Q: What does PBE0 give for the Lu_{Hf}–Fᵢ center in monoclinic hafnium dioxide (remark: Lu_Hf–F_i(0) can rearrange into a lower defect; the host may rearrange around Lu_Hf–F_i(0); Lu_Hf–F_i can rearrange into a lower defect; F_i(+1) can rearrange into a lower defect; F_i can rearrange into a lower defect)?
A: The binding energy ((Lu_{Hf}–Fᵢ) (q = 0) formed from Lu_{Hf} (q = -1) + Fᵢ (q = +1), > 0 is attractive) is 0.79 eV.